DFT-r2SCAN predicts that ZnMoTeO6 in P21212 has a hole polaron coupling constant α of 5.5 and an electron Fröhlich coupling constant of 3.3.